First-principles data

matlockite-type strontium fluorochloride, point defect S_F by r2SCAN with HSE06 band edges => unpaired-spin count for q = +3 0.00, unpaired-spin count for q = +2 1, unpaired-spin count for q = +1 0.00, unpaired-spin count for q = 0 1, unpaired-spin count for q = -1 0.00
Ba2MgBiSb (Cmc2_1), point defect C_Sb by r2SCAN+rVV10 with HSE06 band edges => unpaired-spin count for q = +1 2, unpaired-spin count for q = 0 1, unpaired-spin count for q = -1 0.00
calcium pyrotantalate (C2/m), point defect Ta_i by r2SCAN with HSE06 band edges => unpaired-spin count for q = +5 0.00, unpaired-spin count for q = +4 1, unpaired-spin count for q = +3 0.00, unpaired-spin count for q = +2 1, unpaired-spin count for q = +1 0.00, unpaired-spin count for q = 0 1
delafossite CuRhO2, point defect H_i by r2SCAN with HSE06 band edges => unpaired-spin count for q = +1 0.00, unpaired-spin count for q = 0 1